Calculated properties

[PBE+D3(BJ)] Mo4SSeTe6 (Pm): cell volume V = 271.2 Å³, number of formula units Z = 1
[r²SCAN] KO3Br (R3m, #160): cell volume V (hexagonal axes, 15 atoms) = 253.7 Å³
[MACE-MPA-0 (machine-learned potential)] TiHfCr4 (F-43m, #216): cell volume V = 343.8 Å³, number of formula units Z = 4, volume per atom = 14.33 Å³
[PBE0-1/3+SOC] Li3Lu2ScPt3Sn3 (Imm2, #44): cell volume V (Z = 2) = 420.6 Å³, volume per atom = 17.52 Å³
[rev-vdW-DF2] Heusler Ru2TiSn (Fm-3m): cell volume V = 245.1 Å³, number of atoms in the cell = 16
[PBEsol] KHg4As3 (P4/mmm, #123): cell volume V (Z = 1) = 201.1 Å³
[r²SCAN+U] CoUO4 (Imma, #74): cell volume V (Z = 4) = 295.2 Å³
[r²SCAN+rVV10] Sr2Au2Sn (Immm, #71): cell volume V = 269.1 Å³, number of formula units Z = 2, volume per atom = 26.91 Å³
[PET-OMat-S (machine-learned potential)] Pb4PSbBr2 (P2/m): cell volume V (Z = 1) = 261.3 Å³, volume per atom = 32.66 Å³
[PET-OMAD-S (machine-learned potential)] Sr2CaMoO6 (I4/m): cell volume V (20 atoms) = 271.0 Å³
[r²SCAN+rVV10] CdIn2GeAs4 (I-42m): cell volume V (Z = 2) = 424.2 Å³
[r²SCAN] Co2Ni (Cm, #8): cell volume V = 127.2 Å³, number of formula units Z = 4, volume per atom = 10.60 Å³
[rev-vdW-DF2] Mo2Te3S (Cm, #8): cell volume V = 567.5 Å³, number of formula units Z = 4
[r²SCAN+SOC] LaAgSi (I41md, #109): cell volume V (Z = 4) = 286.0 Å³
[r²SCAN] Bi3CoOs3O13 (Cm): cell volume V (Z = 2) = 520.0 Å³
[r²SCAN] PtRh2O5 (C2/c, #15): cell volume V (32 atoms) = 349.8 Å³